First-principles data

Q: What does an estimate of the branch point (r2SCAN) give for BeCdSn2P4 (#82)?
A: The branch-point energy EBP above the valence-band edge is 0.21 eV.